formula & space group & functional & plasma frequency ωp [eV] & root-mean-square Fermi velocity [×10⁵ m/s] & ρ0λ product [×10⁻¹⁶ Ω m²] & lowest free-carrier plasma energy [eV] & largest principal plasma frequency [eV] & ρλ product along the best axis [×10⁻¹⁶ Ω m²] \\
\hline
GaYbGe & P63/mmc & r²SCAN & 2.45 & 3.39 & 29.9 & 2.18 & 2.57 & 28.3 \\
Ce6CO5 & C2/m & r²SCAN & 3.05 & 2.45 & 15.8 & 2.72 & 3.23 & 13.7 \\
Al4Ga2PtLa & P4/mmm & r²SCAN & 4.16 & 8.09 & 24.4 & 3.53 & 4.45 & 22.4 \\
Rh3Ag2O8 & C2/m & r²SCAN & 1.18 & 1.12 & 43.5 & 1.05 & 1.33 & 36.7 \\
AuCu2Ge & Pnma & r²SCAN & 5.41 & 7.72 & 13.7 & 4.51 & 6.46 & 10.3 \\
Rh3NiMn & Pnma & r²SCAN & 2.97 & 2.00 & 12.5 & 1.78 & 3.76 & 8.32 \\
Ti6Sn5 & Immm & r²SCAN & 1.26 & 1.33 & 45.6 & 1.12 & 1.35 & 40.9 \\
Ag2Cu & I4/mmm & r²SCAN & 8.50 & 12.5 & 8.79 & 8.43 & 8.62 & 8.61 \\